Calculated properties

Compound, Symmetry, Method, E_hull [meV atom⁻¹], Crystal binding energy relative to isolated atoms [eV/atom], DOS at the Fermi level [per eV per atom], Band value of the electronic specific heat coefficient [mJ/(mol K²)], ρ [g/cm³], Heat of formation with spin-orbit effects included [eV/atom]
SnCo₂Sc₂, Cmmm, r²SCAN, 62, 4.55, 0.42, 5.00, 6.19, -0.394